DFT results

1. SrGaSn (P63/mmc), (0001) surface, ending in half a plane of Sr over Sn: r²SCAN electron work function 2.2 eV